Simulation summary

Q: What does r2SCAN with HSE06 band edges give for an O monovacancy in La2O2Se [P-3m1] (remark: further charges may be stable)?
A: The ε(+/2+) − Ev is 1.62 eV, the Ec − ε(+/2+) is 1.76 eV, the ε(0/+) − Ev is 2.63 eV and the Ec − ε(0/+) is 0.75 eV.

Q: What does r²SCAN give for Ca2MgS3 [P-3m1] (at 300 K)?
A: The cubic anharmonicity of the forces at classical thermal amplitudes as a percentage of the harmonic term is 17, the 4ph percentage of the scattering rate of heat-carrying modes is 18 and the tunnelling contribution as a percentage of thermal conductivity is 4.

Q: What does r2SCAN with spin–orbit coupling give for Ca5Te4Se [Immm]?
A: The intrinsic σ/τ at 900 K is 0.00020 ×10¹⁸ per Ω m s.

Q: What does r²SCAN give for a (110)-oriented MgRu2O6 surface [P42/mnm] (terminated by 2 O, with O beneath, from the bulk band edges)?
A: The E_vac − E_VBM is 6.6 eV.

Task: estimate the GGA-PBEsol result for PbLa2TiO6 [R-3].
Answer: elastic stiffness c13 42.93 GPa, elastic stiffness c33 145.1 GPa, elastic stiffness c44 32.14 GPa, Poisson's ratio νH in the Hill approximation 0.321, vL (polycrystal) 4.730 km/s and transverse wave speed cT in a polycrystalline solid 2.429 km/s

Q: What does r2SCAN+rVV10 give for a film of LaN (100) on GeAsSe (001)?
A: The work of separation per unit area is 0.620 J/m^2, the closest atomic contact across the interface is 3.25 angstrom and the interface dipole barrier is -1.54 eV.

Q: What does r²SCAN give for LaMgMnGe2 [I-4m2]?
A: The N_5d(EF) of La in states/(eV·La atom) is 0.46, the N_4f(EF) of La in states/(eV·La atom) is 0.079, the N_3d(EF) of Mn in states/(eV·Mn atom) is 0.34, the N_4s(EF) of Ge in states/(eV·Ge atom) is 0.017 and the N_4p(EF) of Ge in states/(eV·Ge atom) is 0.18.

Task: estimate the r2SCAN+U shifted to the HSE06 gap result for K2UBr5 [Pnma].
Answer: long-wavelength refractive index 1.82, high-frequency relative permittivity 3.33, refractive index at 589 nm 1.87, long-wavelength birefringence 0.018, Δn at 589 nm 0.027 and Abbe no. 21

Q: What does r²SCAN give for PaCo6Si4 [P-6m2]?
A: The worst-axis resistivity scaling figure of merit ρ0 × λ is 41.6 ×10⁻¹⁶ Ω m².

Q: What does r²SCAN give for the (001) surface of Zr2ZnGa5 [I-4m2]?
A: The surface energy is 1.2 J/m^2.

Task: estimate the r2SCAN+rVV10 result for Rb2AgLuCl6 [Fm-3m].
Answer: electron effective mass mn* (density of states) 0.36 m_0, conduction-band effective DOS at room temperature 5.5e+18 per cm³, energy separation to the next conduction band 0.66 eV, hole effective mass 1.1 m_0, DOS effective mass m*_DOS (holes) 8.8 m_0 and effective density of states in the valence band at room temperature 6.6e+20 per cm³

Q: What does r²SCAN give for FeSi-type OsSi [P213]?
A: The peak electromechanical coupling k² of the shear thickness mode is 3.4 %, the maximum e31,f is 1.31 C/m² and the maximum harvesting FOM (e31,f)²/(ε_0ε_r) is 5.8 GPa.

Task: estimate the r2SCAN+rVV10 with HSE06 band edges result for W(110) on HfO2(101) (tetragonal zirconia structure).
Answer: electron barrier height 2.11 eV

Q: What does r²SCAN give for Ca2MgSnN [P4/mmm]?
A: The magnitude of CQ(Mg) is 27.1 MHz, the highest pure quadrupole resonance frequency of magnesium is 8.13 MHz, the electric field gradient Vzz at Sn is 18.7 ×10²¹ V/m², the ηQ(Sn) is 0.00, the electric field gradient Vzz at N is 1.34 ×10²¹ V/m² and the ηQ(N) is 0.00.

Q: What does r2SCAN+rVV10 give for a film of Al (100) on SrBi2Ta2O9 (100) (remark: this method failed a lab check: work of separation)?
A: The work of separation per unit area is 2.57 J/m^2.

Task: estimate the r2SCAN+rVV10 with HSE06 band edges result for H vacancy in C18H15CrNO3 [P-1] (site 2i at 0.18 0.81 0.85) (remark: further charges may be stable).
Answer: ε(-/0) − Ev 3.20 eV and Ec − ε(-/0) 0.77 eV

Q: What does r2SCAN with HSE06 band edges give for an O monovacancy in KNa2P3O9 [P-1] (site 2i at 0.26 0.58 0.87) (remark: further charges may be stable; From another starting structure this defect rearranged the whole cell, so a lower form exists, its energies are upper limits, and its levels may be wrong)?
A: The number of unpaired spins in charge state +2 is 0.00, the number of unpaired spins in charge state +1 is 1 and the number of unpaired spins in charge state 0 is 0.00.

Task: estimate the revTPSS result for Ni3GaGe2Si3 [Imm2].
Answer: net magnetic moment μ 0.0 μ_B/atom

Q: What does r²SCAN give for Sr3Ir4Si4 [I-43m]?
A: The wavelength of the dip in reflectivity is 420 nm and the reflectance at the dip is 30 %.

Q: What does r²SCAN give for a (100)-oriented In3(PO4)2 surface [I-43d] (terminated by 0.5 In (out of 3 In), with half a plane of O, P, 2 O, 2.5 In (out of 3 In) and 2 O beneath, from the bulk band edges)?
A: The E_vac − E_CBM is 2.9 eV.

Task: estimate the r2SCAN+rVV10 with HSE06 band edges result for a Ba monovacancy in Ba4O3 [P-43m] (in the growth that favours it most) (remark: further charges may be stable).
Answer: defect formation energy of the -1 charge state for EF at the valence band edge 2.38 eV and defect formation energy of the -2 charge state for EF at the valence band edge 2.74 eV

Q: What does r2SCAN+rVV10 give for K2P [R-3m]?
A: The formation energy is -0.4 eV per atom.

Q: What does r²SCAN give for Hf2MoCo [P4/mmm]?
A: The absorption cross section per unit volume of a small sphere in water from 400 to 700 nm is 13 μm²/μm³ and the absorption cross section per unit volume of a small sphere in water from 700 to 1350 nm is 5.3 μm²/μm³.

Q: What does r²SCAN give for MnScN2 [Pmmn]?
A: The max. atomic moment is 3.16 μ_B, the Js is 0.00 T and the energy of the lowest non-ferromagnetic order relative to the ferromagnetic state is -22 meV per magnetic atom.

Task: estimate the r²SCAN result for PtS [P42/mmc] (at 600 K).
Answer: ω at 50% κph accumulation 70 cm^-1 and ω at 90% κph accumulation 142 cm^-1

When Ga0.5In0.5P (alloy, F-43m) at ambient pressure is measured, the band gap is 1.98 eV.
Q: What does HSE06@PBE give for InGaP2 [P3m1] (at 1 GPa)?
A: The computed band gap is 1.5 eV.

Task: estimate the PBEsol+DMFT result for Ti2WB2 [P4/mbm].
Answer: highest long-lived on-site d-electron moment in the paramagnetic (PM) phase 0.092 μ_B, largest instantaneous d-shell magnetic moment 1.555 μ_B and effective mass enhancement 1.055

Task: estimate the r²SCAN result for Ag3GeF9 [C2/c].
Answer: me* 7.40 m_0

Q: What does HSE06 with spin–orbit coupling give for holes in Ba2Mg2As3 [C2/m]?
A: The maximum S²σ/τ at room temperature is 6.7 ×10¹⁰ W/(m K² s), the maximum S²σ/τ at 600 K is 12 ×10¹⁰ W/(m K² s) and the maximum S²σ/τ at 900 K is 14 ×10¹⁰ W/(m K² s).

Q: What does r²SCAN give for Zr2RhGe2 [C2/m]?
A: The shear elastic modulus is 73.7 GPa, the Young modulus is 191 GPa, the Poisson's ratio (μ) is 0.30, the density is 8.07 g/cc, the bulk modulus of elasticity is 157 GPa and the universal anisotropy factor AU is 0.24.

Task: estimate the GGA-PBEsol result for the (111) surface of Al3Si [Pm-3m].
Answer: surface energy 0.8 J/m^2

Q: What does r2SCAN+rVV10 give for LiPbAuSe2 [P2/c]?
A: The convex hull distance ΔE_hull is 67 meV/atom, the cohesive energy is 3.43 eV per atom, the density is 7.75 g/cc and the formation energy with SOC is -0.594 eV per atom.